Calculated properties

crystal & space group & case & theory & result & experiment \\
\hline
tetragonal HfAgSn2 & P4/nmm, tetragonal & - & PET-MAD, harmonic, on a structure that the potential relaxed and DFT didn't & first phononic band gap edge ratio from a machine-learned interatomic potential (upper/lower, 1 when there is no gap) 1; EZP (ML potential) 21.3 meV atom⁻¹; vibrational contribution to the entropy at T = 298 K (ML potential) 166.8 J/(mol K) & - \\
tetragonal ScRh2Si2 & I4/mmm, tetragonal & - & r²SCAN & E_above_hull 0.0 meV atom⁻¹; cohesive energy (E_coh) 5.94 eV/atom; density of states at the Fermi energy 0.41 per eV per atom; band value of the electronic specific heat coefficient 4.85 mJ/(mol K²); crystallographic density Dx 6.62 g/cm^3 & - \\
trigonal NiAu2Sb6 & P-31m, trigonal & - & r²SCAN+rVV10 & E_above_hull 80 meV atom⁻¹; cohesive energy (E_coh) 3.28 eV/atom; density of states at the Fermi energy 0.37 per eV per atom; band value of the electronic specific heat coefficient 7.92 mJ/(mol K²); crystallographic density Dx 8.94 g/cm^3; ΔEf with SOC -0.033 eV/atom & - \\
Fe2AlGe & Pmmm & P4/mmm order with 33% unlike pairs & PBEsol+DMFT & Sommerfeld coefficient γ 14.088 mJ/(mol K²) & - \\
cubic NaN3 & Pa-3, cubic & - & r²SCAN, quasi-harmonic to first order, at constant pressure, with the electrons' part, if any & r2SCAN isobaric heat capacity at room temperature 74.8 J/(mol K) & NaN3 (R-3m): heat capacity = 76.61 J/(mol K) (298 K) \\
tetragonal La2TiZnAs2O2 & P-4m2, tetragonal & - & PBEsol+DMFT & Sommerfeld coefficient γ 13.152 mJ/(mol K²) & - \\
brownmillerite La2Co2O5 & - & - & r²SCAN+U & heat capacity at constant volume (50 K) 40.5 J/(mol K); heat capacity at constant volume (100 K) 94.5 J/(mol K); heat capacity at constant volume (200 K) 161.1 J/(mol K); heat capacity at constant volume (298 K) 189.0 J/(mol K); heat capacity at constant volume (600 K) 214.2 J/(mol K); heat capacity at constant volume (1000 K) 220.5 J/(mol K) & - \\
LaRu2Ge2 & I4/mmm & - & r²SCAN & S_vib at 50 K 16.5 J/(mol K); S_vib at 100 K 55.5 J/(mol K); S_vib at 200 K 121.0 J/(mol K); S_vib at 298 K 166.5 J/(mol K); S_vib at 600 K 250.5 J/(mol K); S_vib at 1000 K 313.5 J/(mol K) & - \\
monoclinic Ba6Te2Se3S & C2/m, monoclinic & - & r²SCAN+rVV10 & S_vib at 50 K 98 J/(mol K); S_vib at 100 K 247 J/(mol K); S_vib at 200 K 436 J/(mol K); S_vib at 298 K 552 J/(mol K); S_vib at 600 K 760 J/(mol K); S_vib at 1000 K 912 J/(mol K) & - \\
tetragonal AgGa3As2Te2 & P-4m2, tetragonal & - & PET-OMAD-S (machine-learned potential) & wavenumber of the lowest-lying optical phonon at the Brillouin zone centre (negative if imaginary) 33.37 cm-1; orientation-averaged linear thermal expansion coefficient αL(300 K) 7.314 ppm/°C; thermodynamic Grüneisen parameter γth at room temperature 0.782; constant-pressure heat capacity (Cp) at room temperature 191.28 J/(mol K); 298.15 K entropy 315.52 J/(mol K) & - \\
Mg3CuIn & C2/m & - & r²SCAN & E_above_hull 52 meV atom⁻¹; cohesive energy (E_coh) 2.36 eV/atom; density of states at the Fermi energy 0.31 per eV per atom; band value of the electronic specific heat coefficient 3.70 mJ/(mol K²); crystallographic density Dx 4.12 g/cm^3 & - \\
TiMnAl2 & P4/mmm & - & r²SCAN & E_above_hull 8 meV atom⁻¹; cohesive energy (E_coh) 4.16 eV/atom; density of states at the Fermi energy 0.58 per eV per atom; band value of the electronic specific heat coefficient 5.48 mJ/(mol K²); crystallographic density Dx 4.28 g/cm^3 & - \\
orthorhombic PrIr2B2 & Fddd, orthorhombic & - & r²SCAN & heat capacity at constant volume (50 K) 30.5 J/(mol K); heat capacity at constant volume (100 K) 60.5 J/(mol K); heat capacity at constant volume (200 K) 88.5 J/(mol K); heat capacity at constant volume (298 K) 103.0 J/(mol K); heat capacity at constant volume (600 K) 118.0 J/(mol K); heat capacity at constant volume (1000 K) 122.0 J/(mol K) & - \\
orthorhombic HfTa3Ni2 & Fmm2, orthorhombic & - & r²SCAN & E_above_hull 45 meV atom⁻¹; cohesive energy (E_coh) 6.84 eV/atom; density of states at the Fermi energy 0.99 per eV per atom; band value of the electronic specific heat coefficient 14.04 mJ/(mol K²); crystallographic density Dx 14.59 g/cm^3; ΔEf with SOC -0.260 eV/atom & - \\
rhombohedral Ni3Cu2 & R-3m, rhombohedral & (10-11) face, 4.3 Å thick film & PBEsol+DMFT & Sommerfeld coefficient γ 134.40 mJ/(mol K²) & - \\
Ba2SrBi2 & P-3m1 & - & r²SCAN+rVV10 & S_vib at 50 K 65.5 J/(mol K); S_vib at 100 K 136.0 J/(mol K); S_vib at 200 K 218.0 J/(mol K); S_vib at 298 K 267.0 J/(mol K); S_vib at 600 K 353.5 J/(mol K); S_vib at 1000 K 417.0 J/(mol K) & - \\